DFT results

## AgAlO₂(10-10) [P6₃/mmc] deposited on SrTiO₃(110) [Pm-3m]
r2SCAN+rVV10 with HSE06 band edges results
hole barrier from AgAlO₂ into SrTiO₃: 1.42 eV
electron barrier from SrTiO₃ into AgAlO₂: 0.965 eV

## Pu₄NaBr₁₀ (space group I4/m)
r2SCAN+U results
formation energy: -1.94 eV/atom